Simulation summary

When HfSnS2Se2 [Cm, monoclinic] is calculated with SCAN+rVV10, the electronic density of states near the Fermi level (within about 0.2 eV) is 0.159 states/eV per atom. When CoNiB [Pnma, orthorhombic] is calculated with r2SCAN, the bulk modulus is 263 GPa. When the In0.3125Al0.5Ga0.1875As/InxAl1−xAs (x = 0.5) heterojunction on a (001) InP substrate is calculated with HSE06+SOC, the conduction band offset E_c(In0.5Al0.5As) − E_c(In0.3125Al0.5Ga0.1875As) is -0.0389 eV, the valence band offset E_v(In0.3125Al0.5Ga0.1875As) − E_v(In0.5Al0.5As) is 0.0700 eV, the computed band gap E_g of In0.3125Al0.5Ga0.1875As is 1.40 eV and the computed band gap E_g of In0.5Al0.5As is 1.43 eV. When CaC2N2Se2 [C2/c, monoclinic] (uniaxially strained by +2.4% along [010]) is calculated with HSE06, the lattice parameter a is 10.21 angstrom, the lattice parameter b is 6.703 angstrom, the c-axis length is 7.942 angstrom, the crystal density is 3.058 g/cm³, the average nearest-neighbor distance ⟨d_NN⟩ is 1.545 angstrom and the shortest bond length from N to its first coordination sphere is 1.171 angstrom.